Computed values

Formula	Space group	Case	Theory	Remark	Result
SrBiO₃	R3, rhombohedral	electron carriers	HSE06 with spin–orbit coupling	-	Seebeck coefficient at 300 K (doping 1e+18 per cm³) -733 μV/K; Seebeck coefficient at 300 K (doping 1e+19 per cm³) -535 μV/K; Seebeck coefficient at 300 K (doping 1e+20 per cm³) -337 μV/K; Seebeck coefficient at 300 K (doping 1e+21 per cm³) -149 μV/K
chalcopyrite ZnGeSb₂	-	mobile holes (h⁺)	HSE06 with spin–orbit coupling	-	Seebeck coefficient at 300 K (doping 1e+18 per cm³) 370 μV/K; Seebeck coefficient at 300 K (doping 1e+19 per cm³) 188 μV/K; Seebeck coefficient at 300 K (doping 1e+20 per cm³) 63 μV/K
HoB₂C₂	P4/mbm, tetragonal	electron carriers	HSE06	-	Seebeck coefficient at 300 K (doping 1e+18 per cm³) -5 μV/K; Seebeck coefficient at 300 K (doping 1e+19 per cm³) -5 μV/K; Seebeck coefficient at 300 K (doping 1e+20 per cm³) -5 μV/K; Seebeck coefficient at 300 K (doping 1e+21 per cm³) -4 μV/K
ordered CdTe₀.₅Se₀.₅	I-42d, tetragonal	electron carriers	r2SCAN with spin–orbit coupling	-	Seebeck coefficient at 300 K (doping 1e+18 per cm³) -196 μV/K; Seebeck coefficient at 300 K (doping 1e+19 per cm³) -64 μV/K
Sr₂Sb	I4/mmm, tetragonal	mobile holes (h⁺)	HSE06 with spin–orbit coupling	-	Seebeck coefficient at 300 K (doping 1e+18 per cm³) 5 μV/K; Seebeck coefficient at 300 K (doping 1e+19 per cm³) 7 μV/K; Seebeck coefficient at 300 K (doping 1e+20 per cm³) 29 μV/K; Seebeck coefficient at 300 K (doping 1e+21 per cm³) 13 μV/K
PrAsS	Pnma, orthorhombic	mobile holes (h⁺)	HSE06	-	Seebeck coefficient at 300 K (doping 1e+18 per cm³) 52 μV/K; Seebeck coefficient at 300 K (doping 1e+19 per cm³) 111 μV/K
AgSnF₅	C2/c, monoclinic	electron carriers	r2SCAN with spin–orbit coupling	-	Seebeck coefficient at 300 K (doping 1e+18 per cm³) -412 μV/K; Seebeck coefficient at 300 K (doping 1e+19 per cm³) -220 μV/K; Seebeck coefficient at 300 K (doping 1e+20 per cm³) -72 μV/K
SbO₂F	Cc, monoclinic	electron carriers	HSE06 with spin–orbit coupling	-	Seebeck coefficient at 300 K (doping 1e+18 per cm³) -394 μV/K; Seebeck coefficient at 300 K (doping 1e+19 per cm³) -204 μV/K; Seebeck coefficient at 300 K (doping 1e+20 per cm³) -65 μV/K
BaZnOSe	Cmcm, orthorhombic	electron carriers	r2SCAN with spin–orbit coupling	-	Seebeck coefficient at 300 K (doping 1e+18 per cm³) -376 μV/K; Seebeck coefficient at 300 K (doping 1e+19 per cm³) -203 μV/K; Seebeck coefficient at 300 K (doping 1e+20 per cm³) -77 μV/K
K2ZnGe2O6	C2221	holes	HSE06 with spin–orbit coupling	-	Seebeck coefficient at 300 K (doping 1e+18 per cm³) 628 μV/K; Seebeck coefficient at 300 K (doping 1e+19 per cm³) 430 μV/K; Seebeck coefficient at 300 K (doping 1e+20 per cm³) 240 μV/K; Seebeck coefficient at 300 K (doping 1e+21 per cm³) 85 μV/K
Ba₂BiInSe₅	Cmc2₁, orthorhombic	mobile holes (h⁺)	HSE06 with spin–orbit coupling	-	Seebeck coefficient at 300 K (doping 1e+18 per cm³) 526 μV/K; Seebeck coefficient at 300 K (doping 1e+19 per cm³) 332 μV/K; Seebeck coefficient at 300 K (doping 1e+20 per cm³) 158 μV/K; Seebeck coefficient at 300 K (doping 1e+21 per cm³) 28 μV/K
CdSiN₂	I-42d, tetragonal	mobile holes (h⁺)	r2SCAN with spin–orbit coupling	-	Seebeck coefficient at 300 K (doping 1e+18 per cm³) 626 μV/K; Seebeck coefficient at 300 K (doping 1e+19 per cm³) 429 μV/K; Seebeck coefficient at 300 K (doping 1e+20 per cm³) 240 μV/K; Seebeck coefficient at 300 K (doping 1e+21 per cm³) 109 μV/K
rock-salt SrS	-	electron carriers	HSE06 with spin–orbit coupling	-	Seebeck coefficient at 300 K (doping 1e+18 per cm³) -494 μV/K; Seebeck coefficient at 300 K (doping 1e+19 per cm³) -298 μV/K; Seebeck coefficient at 300 K (doping 1e+20 per cm³) -123 μV/K; Seebeck coefficient at 300 K (doping 1e+21 per cm³) -31 μV/K
Ba4AsPO	Cmcm	electrons	r2SCAN with spin–orbit coupling	The undoped crystal's own electrons and holes change the coefficient by 10 μV/K or more up to 10¹⁸ per cm³ at 900 K, and the second set's often at heavier doping and lower temperature too. Those values hang on the gap, and on giving electrons and holes the same relaxation time. r2SCAN usually makes a gap too narrow. HSE06 gives these bands a gap of 1.19 eV	Seebeck coefficient at 300 K (doping 1e+18 per cm³) -353 μV/K; Seebeck coefficient at 300 K (doping 1e+19 per cm³) -169 μV/K; Seebeck coefficient at 300 K (doping 1e+20 per cm³) -50 μV/K
Cu₂AuSbS₄	I-42m, tetragonal	electron carriers	r2SCAN with spin–orbit coupling	The undoped crystal's own electrons and holes change the coefficient by 10 μV/K or more up to 10²⁰ per cm³ at 300 K, up to 10²⁰ at 600 K and up to 10²¹ at 900 K, and the second set's often at heavier doping and lower temperature too. Those values, of which some even have their sign reversed, hang on the overlap, and on giving electrons and holes the same relaxation time. r2SCAN can close a real gap. HSE06 gives these bands a gap of 0.34 eV	Seebeck coefficient at 300 K (doping 1e+18 per cm³) 0 μV/K; Seebeck coefficient at 300 K (doping 1e+19 per cm³) -13 μV/K; Seebeck coefficient at 300 K (doping 1e+20 per cm³) -79 μV/K; Seebeck coefficient at 300 K (doping 1e+21 per cm³) -30 μV/K
pyrochlore Nd₂Pt₂O₇	-	mobile holes (h⁺)	HSE06	-	Seebeck coefficient at 300 K (doping 1e+18 per cm³) 705 μV/K; Seebeck coefficient at 300 K (doping 1e+19 per cm³) 507 μV/K; Seebeck coefficient at 300 K (doping 1e+20 per cm³) 310 μV/K; Seebeck coefficient at 300 K (doping 1e+21 per cm³) 126 μV/K
SrAl₄O₇	Pmn2₁, orthorhombic	mobile holes (h⁺)	HSE06 with spin–orbit coupling	The holes are so heavy that they may hop rather than move in bands, which the calculation assumes	Seebeck coefficient at 300 K (doping 1e+18 per cm³) 729 μV/K; Seebeck coefficient at 300 K (doping 1e+19 per cm³) 530 μV/K; Seebeck coefficient at 300 K (doping 1e+20 per cm³) 333 μV/K; Seebeck coefficient at 300 K (doping 1e+21 per cm³) 141 μV/K
Ba₆Te₅Se	C2/m, monoclinic	electron carriers	HSE06 with spin–orbit coupling	-	Seebeck coefficient at 300 K (doping 1e+18 per cm³) -489 μV/K; Seebeck coefficient at 300 K (doping 1e+19 per cm³) -293 μV/K; Seebeck coefficient at 300 K (doping 1e+20 per cm³) -120 μV/K; Seebeck coefficient at 300 K (doping 1e+21 per cm³) -25 μV/K
BaTa₂N₄	Cc, monoclinic	mobile holes (h⁺)	HSE06 with spin–orbit coupling	-	Seebeck coefficient at 300 K (doping 1e+18 per cm³) 661 μV/K; Seebeck coefficient at 300 K (doping 1e+19 per cm³) 463 μV/K; Seebeck coefficient at 300 K (doping 1e+20 per cm³) 268 μV/K; Seebeck coefficient at 300 K (doping 1e+21 per cm³) 95 μV/K
2H-LiNbS₂	-	mobile holes (h⁺)	HSE06 with spin–orbit coupling	-	Seebeck coefficient at 300 K (doping 1e+18 per cm³) 411 μV/K; Seebeck coefficient at 300 K (doping 1e+19 per cm³) 217 μV/K; Seebeck coefficient at 300 K (doping 1e+20 per cm³) 71 μV/K
Ag₂Ga₂GeO₆	C2/m, monoclinic	mobile holes (h⁺)	HSE06 with spin–orbit coupling	-	Seebeck coefficient at 300 K (doping 1e+18 per cm³) 638 μV/K; Seebeck coefficient at 300 K (doping 1e+19 per cm³) 440 μV/K; Seebeck coefficient at 300 K (doping 1e+20 per cm³) 245 μV/K; Seebeck coefficient at 300 K (doping 1e+21 per cm³) 74 μV/K
NaAuO₂	Cmcm, orthorhombic	electron carriers	r2SCAN with spin–orbit coupling	-	Seebeck coefficient at 300 K (doping 1e+18 per cm³) -562 μV/K; Seebeck coefficient at 300 K (doping 1e+19 per cm³) -365 μV/K; Seebeck coefficient at 300 K (doping 1e+20 per cm³) -179 μV/K; Seebeck coefficient at 300 K (doping 1e+21 per cm³) -55 μV/K
KCdCl₃	Pnma, orthorhombic	electron carriers	r2SCAN with spin–orbit coupling	-	Seebeck coefficient at 300 K (doping 1e+18 per cm³) -389 μV/K; Seebeck coefficient at 300 K (doping 1e+19 per cm³) -200 μV/K; Seebeck coefficient at 300 K (doping 1e+20 per cm³) -64 μV/K
Cu₂ZnSnSe₃S	Cm, monoclinic	mobile holes (h⁺)	r2SCAN with spin–orbit coupling	The undoped crystal's own electrons and holes change the coefficient by 10 μV/K or more up to 10¹⁹ per cm³ at 300 K, up to 10²⁰ at 600 K and up to 10²⁰ at 900 K, and the second set's often at heavier doping and lower temperature too. Those values, of which some even have their sign reversed, hang on the gap, and on giving electrons and holes the same relaxation time. r2SCAN usually makes a gap too narrow. HSE06 gives these bands a gap of 0.68 eV	Seebeck coefficient at 300 K (doping 1e+18 per cm³) -21 μV/K; Seebeck coefficient at 300 K (doping 1e+19 per cm³) 237 μV/K; Seebeck coefficient at 300 K (doping 1e+20 per cm³) 162 μV/K; Seebeck coefficient at 300 K (doping 1e+21 per cm³) 64 μV/K